formula; symmetry; method; remark; mixing enthalpy with respect to P4/mmm Ti₂NbPd and P4/mmm Ti₂NbNi [meV/atom]
Ti6Nb3NiPd2; Cmmm; DFT (LDA); doubtful: it includes the strain energy of another functional's geometry; 7.677